First-principles data

At the r2SCAN level, hexagonal Cu2TiIn (P63/mmc, no. 194) shows a lightness in the CIE L*a*b* color space of 76, a CIELAB a* (+ red, − green) of -3, a CIE 1976 b* coordinate of 5 and a CIELAB chroma of 6. According to r2SCAN, Sc8Ge3PTe4 (R-3m) has a lightness in the CIE L*a*b* color space of 69, a CIELAB a* (+ red, − green) of 5, a CIE 1976 b* coordinate of 0.00 and a CIELAB chroma of 5. At the r2SCAN level, hexagonal ZrPtGa (P-62m, no. 189) shows a lightness in the CIE L*a*b* color space of 79, a CIELAB a* (+ red, − green) of -4, a CIE 1976 b* coordinate of 6 and a CIELAB chroma of 7. At the r2SCAN level, orthorhombic LaPtAu (Pmma, no. 51) shows a lightness in the CIE L*a*b* color space of 71, a CIELAB a* (+ red, − green) of 5, a CIE 1976 b* coordinate of -1 and a CIELAB chroma of 5. At the r²SCAN+rVV10 level, SbSe2 (Cmcm) shows a lightness in the CIE L*a*b* color space of 80, a CIELAB a* (+ red, − green) of 0.00, a CIE 1976 b* coordinate of -3 and a CIELAB chroma of 3. According to r2SCAN, tetragonal Ti4Rh4Pt5 (I4/m, no. 87) has a lightness in the CIE L*a*b* color space of 82, a CIELAB a* (+ red, − green) of 1, a CIE 1976 b* coordinate of -3 and a CIELAB chroma of 3. According to r2SCAN, Zr6PtSi2 (P-62m) has a lightness in the CIE L*a*b* color space of 79, a CIELAB a* (+ red, − green) of -1, a CIE 1976 b* coordinate of 4 and a CIELAB chroma of 4. According to r2SCAN, BaCaAg4In2 (R-3m) has a lightness in the CIE L*a*b* color space of 82, a CIELAB a* (+ red, − green) of 5, a CIE 1976 b* coordinate of 11 and a CIELAB chroma of 12. According to r2SCAN, Ti4Ni15Sb (P4/mmm) has a lightness in the CIE L*a*b* color space of 84, a CIELAB a* (+ red, − green) of 2, a CIE 1976 b* coordinate of -2 and a CIELAB chroma of 3. At the r2SCAN level, tetragonal CmSi2 (I41/amd, no. 141) shows a lightness in the CIE L*a*b* color space of 79, a CIELAB a* (+ red, − green) of 3, a CIE 1976 b* coordinate of 5 and a CIELAB chroma of 6. At the r²SCAN+rVV10 level, monoclinic Pt2SbS6 (C2/m, no. 12) shows a lightness in the CIE L*a*b* color space of 69, a CIELAB a* (+ red, − green) of 0.00, a CIE 1976 b* coordinate of -6 and a CIELAB chroma of 6. At the r2SCAN level, rhombohedral Mg2Rh3Sn2 (R3m, no. 160) shows a lightness in the CIE L*a*b* color space of 79, a CIELAB a* (+ red, − green) of 1, a CIE 1976 b* coordinate of 11 and a CIELAB chroma of 11. At the r2SCAN level, LaPd6Ge4 (P-6m2) shows a lightness in the CIE L*a*b* color space of 76, a CIELAB a* (+ red, − green) of -1, a CIE 1976 b* coordinate of 3 and a CIELAB chroma of 3. At the r2SCAN level, ScHfRh4Si2 (Amm2) shows a lightness in the CIE L*a*b* color space of 74, a CIELAB a* (+ red, − green) of 1, a CIE 1976 b* coordinate of 4 and a CIELAB chroma of 4. According to r2SCAN, cubic Zr4Ru7As6 (Im-3m, no. 229) has a lightness in the CIE L*a*b* color space of 77, a CIELAB a* (+ red, − green) of -4, a CIE 1976 b* coordinate of -2 and a CIELAB chroma of 4. At the r2SCAN level, hexagonal MnFeSi (P-62m, no. 189) shows a lightness in the CIE L*a*b* color space of 79, a CIELAB a* (+ red, − green) of 0.00, a CIE 1976 b* coordinate of 2 and a CIELAB chroma of 2. According to r2SCAN, tetragonal Nb5Al3 (I4/mcm, no. 140) has a lightness in the CIE L*a*b* color space of 79, a CIELAB a* (+ red, − green) of -1, a CIE 1976 b* coordinate of -1 and a CIELAB chroma of 2. At the r2SCAN level, orthorhombic CaPtAl2 (Cmcm, no. 63) shows a lightness in the CIE L*a*b* color space of 75, a CIELAB a* (+ red, − green) of 5, a CIE 1976 b* coordinate of 2 and a CIELAB chroma of 5. At the r2SCAN level, orthorhombic LaSc3 (Imm2, no. 44) shows a lightness in the CIE L*a*b* color space of 83, a CIELAB a* (+ red, − green) of -1, a CIE 1976 b* coordinate of 0.00 and a CIELAB chroma of 1. At the r2SCAN level, cubic V6RhIr (Pm-3, no. 200) shows a lightness in the CIE L*a*b* color space of 85, a CIELAB a* (+ red, − green) of 1, a CIE 1976 b* coordinate of 3 and a CIELAB chroma of 3. At the r²SCAN+rVV10 level, BaNiAs (Pnma) shows a lightness in the CIE L*a*b* color space of 67, a CIELAB a* (+ red, − green) of 3, a CIE 1976 b* coordinate of 6 and a CIELAB chroma of 6. At the r2SCAN level, Mn5Si3-type Y5Si3 shows a lightness in the CIE L*a*b* color space of 73, a CIELAB a* (+ red, − green) of 2, a CIE 1976 b* coordinate of -2 and a CIELAB chroma of 3. According to r2SCAN, orthorhombic Y2ScRhPd2Sn3 (Amm2, no. 38) has a lightness in the CIE L*a*b* color space of 76, a CIELAB a* (+ red, − green) of -3, a CIE 1976 b* coordinate of 2 and a CIELAB chroma of 3. According to r2SCAN, Pd6Zn5In (Cmmm) has a lightness in the CIE L*a*b* color space of 79, a CIELAB a* (+ red, − green) of 3, a CIE 1976 b* coordinate of 10 and a CIELAB chroma of 11.